Computed values

SrMnIrAs2 (space group I-4m2) by r2SCAN -> magnitude of ms(Mn) with SOC 3.54 μ_B
Sr3Pd3Si (space group C2/m) by r2SCAN -> Sr 4d partial density of states at the Fermi level per eV per Sr atom 0.35, Pd 4d partial density of states at the Fermi level per eV per Pd atom 0.15, Si 3p partial density of states at the Fermi level per eV per Si atom 0.57
PrIr2Ge2 (space group P4/nmm) by r2SCAN -> interband contribution to ε2 at 3 eV 11, interband contribution to ε2 at 5 eV 9.0
FePt2 (space group Cmcm) by r2SCAN -> perceptual lightness L* 84, a* (CIELAB colour) 1, color parameter b* 0.00, C* (CIELAB color) 1
monoclinic gallia, Mg replacing Ga (Mg_{Ga}), 4i site at (0.34, 0, 0.19) by HSE06 (remark: further charges may be stable) -> emission bandwidth at 300 K for electron capture by a center of charge 0 0.69 eV
Mo3WO12 (space group Cm), +1% biaxial strain in the (001) plane by G0W0+BSE -> binding energy of the first direct exciton 0.583 eV, n(589 nm) with excitonic effects 2.365
NbVO4 (space group P-421m) by r2SCAN+U -> calculated Eg^dir 1.22 eV
TiP2O6F2 (space group P-3m1), (0001)-plane biaxial strain: -1.5% by rVV10 -> strain energy Es 4.428 meV per atom, mean in-plane stress σ∥ (positive = tensile) -3.664 GPa